Simulation summary

Task: estimate the r2SCAN result for tetragonal La2Au3Al4Ge [No. 115].
Answer: La 5d PDOS per atom integrated over occupied states 2.2, normalized first moment of the occupied La 5d projected density of states about EF -2.32 eV, La 4f PDOS per atom integrated over occupied states 0.2, normalized first moment of the occupied La 4f projected density of states about EF -1.93 eV, Au 5d PDOS per atom integrated over occupied states 9.5 and normalized first moment of the occupied Au 5d projected density of states about EF -5.51 eV

Task: estimate the r²SCAN+rVV10 result for monoclinic Ba2SiP2 [No. 14].
Answer: Ba 5p PDOS per atom integrated over occupied states 6.0, centre of gravity of the occupied Ba 5p states with respect to the top of the valence band -13.48 eV, Si 3p PDOS per atom integrated over occupied states 3.0, P 3p PDOS per atom integrated over occupied states 4.5 and centre of gravity of the occupied P 3p states with respect to the top of the valence band -2.18 eV

Q: What does r2SCAN give for monoclinic Ni2GaGe [No. 4]?
A: The Ni 3d PDOS per atom integrated over occupied states is 8.9, the normalized first moment of the occupied Ni 3d projected density of states about EF is -2.51 eV, the Ga 4s PDOS per atom integrated over occupied states is 1.2, the normalized first moment of the occupied Ga 4s projected density of states about EF is -7.54 eV, the Ga 4p PDOS per atom integrated over occupied states is 2.4 and the normalized first moment of the occupied Ga 4p projected density of states about EF is -5.00 eV.

Task: estimate the r2SCAN result for orthorhombic Hf2Ir5Ga [No. 55].
Answer: Ga 4p PDOS per atom integrated over occupied states 2.4 and normalized first moment of the occupied Ga 4p projected density of states about EF -4.10 eV

Task: estimate the r²SCAN+rVV10 result for monoclinic C18H22Cl4N10O3Re2 [No. 12].
Answer: N 2p PDOS per atom integrated over occupied states 3.2, centre of gravity of the occupied N 2p states with respect to the top of the valence band -5.76 eV, H 1s PDOS per atom integrated over occupied states 0.7, centre of gravity of the occupied H 1s states with respect to the top of the valence band -7.03 eV, Cl 3p PDOS per atom integrated over occupied states 5.5 and centre of gravity of the occupied Cl 3p states with respect to the top of the valence band -2.70 eV

Q: What does r2SCAN give for hexagonal Ta4GeB3 [No. 194]?
A: The B 2p PDOS per atom integrated over occupied states is 2.5 and the normalized first moment of the occupied B 2p projected density of states about EF is -3.35 eV.

Task: estimate the r2SCAN result for YNi2Ga3 [P6/mmm].
Answer: Y 4d PDOS per atom integrated over occupied states 2.1, normalized first moment of the occupied Y 4d projected density of states about EF -2.40 eV, Ni 3d PDOS per atom integrated over occupied states 8.9, normalized first moment of the occupied Ni 3d projected density of states about EF -1.91 eV, Ga 4s PDOS per atom integrated over occupied states 1.0 and normalized first moment of the occupied Ga 4s projected density of states about EF -7.26 eV

Task: estimate the r²SCAN+rVV10 result for trigonal K2Pt(SH)6 [No. 147].
Answer: K 3p PDOS per atom integrated over occupied states 6.0, centre of gravity of the occupied K 3p states with respect to the top of the valence band -12.86 eV, Pt 5d PDOS per atom integrated over occupied states 8.2, centre of gravity of the occupied Pt 5d states with respect to the top of the valence band -3.51 eV, H 1s PDOS per atom integrated over occupied states 0.5 and centre of gravity of the occupied H 1s states with respect to the top of the valence band -4.71 eV

Task: estimate the r2SCAN result for orthorhombic Y3RhIr2In2Ge [No. 38].
Answer: Ge 4p PDOS per atom integrated over occupied states 2.8 and normalized first moment of the occupied Ge 4p projected density of states about EF -3.37 eV

Task: estimate the r2SCAN result for monoclinic Ti4Ta2Si3C3 [No. 15].
Answer: Ti 3d PDOS per atom integrated over occupied states 2.9, normalized first moment of the occupied Ti 3d projected density of states about EF -2.85 eV, Ta 5d PDOS per atom integrated over occupied states 4.0, normalized first moment of the occupied Ta 5d projected density of states about EF -3.67 eV, Si 3p PDOS per atom integrated over occupied states 2.8 and normalized first moment of the occupied Si 3p projected density of states about EF -3.60 eV

Task: estimate the r2SCAN result for tetragonal AgGa2Al9 [No. 123].
Answer: Ag 4d PDOS per atom integrated over occupied states 9.7, normalized first moment of the occupied Ag 4d projected density of states about EF -5.87 eV, Ga 4s PDOS per atom integrated over occupied states 1.2, normalized first moment of the occupied Ga 4s projected density of states about EF -5.66 eV, Ga 4p PDOS per atom integrated over occupied states 2.1 and normalized first moment of the occupied Ga 4p projected density of states about EF -4.39 eV

Q: What does r²SCAN+rVV10 give for monoclinic C11H19NO5 [No. 4]?
A: The N 2p PDOS per atom integrated over occupied states is 3.5 and the centre of gravity of the occupied N 2p states with respect to the top of the valence band is -4.72 eV.

Task: estimate the r²SCAN+rVV10 result for cubic AcS [No. 225].
Answer: Ac 6d PDOS per atom integrated over occupied states 2.1, Ac 5f PDOS per atom integrated over occupied states 0.4, normalized first moment of the occupied Ac 5f projected density of states about EF -3.65 eV, S 3p PDOS per atom integrated over occupied states 4.5 and normalized first moment of the occupied S 3p projected density of states about EF -4.80 eV

Task: estimate the r2SCAN result for tetragonal Ag6GeO4(SeO4) [No. 141].
Answer: Se 4p PDOS per atom integrated over occupied states 1.4, normalized first moment of the occupied Se 4p projected density of states about EF -7.33 eV, O 2p PDOS per atom integrated over occupied states 5.0 and normalized first moment of the occupied O 2p projected density of states about EF -4.20 eV

Task: estimate the r²SCAN+U result for rhombohedral Co2InSnO6 [No. 146].
Answer: Sn 5s PDOS per atom integrated over occupied states 0.7, centre of gravity of the occupied Sn 5s states with respect to the top of the valence band -6.64 eV, Sn 5p PDOS per atom integrated over occupied states 0.9, centre of gravity of the occupied Sn 5p states with respect to the top of the valence band -4.37 eV, O 2p PDOS per atom integrated over occupied states 5.0 and centre of gravity of the occupied O 2p states with respect to the top of the valence band -3.00 eV

Q: What does r2SCAN give for monoclinic Ta6Ru5Rh [No. 12]?
A: The Ta 5d PDOS per atom integrated over occupied states is 3.8, the normalized first moment of the occupied Ta 5d projected density of states about EF is -2.94 eV, the Ru 4d PDOS per atom integrated over occupied states is 7.3, the normalized first moment of the occupied Ru 4d projected density of states about EF is -2.96 eV, the Rh 4d PDOS per atom integrated over occupied states is 8.2 and the normalized first moment of the occupied Rh 4d projected density of states about EF is -3.34 eV.

Task: estimate the r2SCAN result for orthorhombic La2Au5Ge3 [No. 72].
Answer: La 5d PDOS per atom integrated over occupied states 2.1, normalized first moment of the occupied La 5d projected density of states about EF -2.58 eV, La 4f PDOS per atom integrated over occupied states 0.2, normalized first moment of the occupied La 4f projected density of states about EF -2.01 eV, Au 5d PDOS per atom integrated over occupied states 9.6 and normalized first moment of the occupied Au 5d projected density of states about EF -5.00 eV

Q: What does r²SCAN+U give for tetragonal Sr2MnRhO6 [No. 87]?
A: The Mn 3d PDOS per atom integrated over occupied states is 4.8, the normalized first moment of the occupied Mn 3d projected density of states about EF is -4.62 eV, the Rh 4d PDOS per atom integrated over occupied states is 6.9, the normalized first moment of the occupied Rh 4d projected density of states about EF is -3.67 eV, the O 2p PDOS per atom integrated over occupied states is 5.0 and the normalized first moment of the occupied O 2p projected density of states about EF is -3.26 eV.

Task: estimate the r2SCAN result for Sc2TaIr5B2 [P4/mbm].
Answer: Sc 3d PDOS per atom integrated over occupied states 1.8, normalized first moment of the occupied Sc 3d projected density of states about EF -3.31 eV, Ta 5d PDOS per atom integrated over occupied states 3.8, normalized first moment of the occupied Ta 5d projected density of states about EF -3.99 eV, Ir 5d PDOS per atom integrated over occupied states 7.9 and normalized first moment of the occupied Ir 5d projected density of states about EF -3.90 eV

Task: estimate the r2SCAN result for tetragonal Ca2PtAu3Ge4 [No. 115].
Answer: Ge 4p PDOS per atom integrated over occupied states 3.2 and normalized first moment of the occupied Ge 4p projected density of states about EF -3.61 eV

Task: estimate the r2SCAN result for cubic CoMn5S8 [No. 216].
Answer: Co 3d PDOS per atom integrated over occupied states 7.5, normalized first moment of the occupied Co 3d projected density of states about EF -2.70 eV, Mn 3d PDOS per atom integrated over occupied states 5.3, normalized first moment of the occupied Mn 3d projected density of states about EF -3.29 eV, S 3p PDOS per atom integrated over occupied states 4.8 and normalized first moment of the occupied S 3p projected density of states about EF -3.67 eV

Q: What does r2SCAN give for tetragonal Ir4Zn5 [No. 139]?
A: The Ir 5d PDOS per atom integrated over occupied states is 8.3, the normalized first moment of the occupied Ir 5d projected density of states about EF is -2.95 eV, the Zn 3d PDOS per atom integrated over occupied states is 10 and the normalized first moment of the occupied Zn 3d projected density of states about EF is -7.52 eV.

Q: What does r²SCAN+rVV10 give for tetragonal FrNaCl2 [No. 129]?
A: The Cl 3p PDOS per atom integrated over occupied states is 5.8 and the centre of gravity of the occupied Cl 3p states with respect to the top of the valence band is -0.59 eV.

Q: What does r²SCAN+U give for trigonal Tl3Cd2NiF9 [No. 164]?
A: The Ni 3d PDOS per atom integrated over occupied states is 8.1, the centre of gravity of the occupied Ni 3d states with respect to the top of the valence band is -1.59 eV, the F 2p PDOS per atom integrated over occupied states is 5.7 and the centre of gravity of the occupied F 2p states with respect to the top of the valence band is -2.57 eV.